DFT results

| compound | space group | functional | theoretical band gap in one spin channel [eV] |
|---|---|---|---|
| Sr₃Ta₂MoO₉ | No. 164 | HSE06 | 2.04 |
| Rb₂Na(O₂)₄ | No. 12 | HSE06 | 5.43 |
| OsCl₆ | No. 162 | HSE06 | 1.25 |
| RbCr(PO₄)₂ | No. 147 | HSE06 | 3.92 |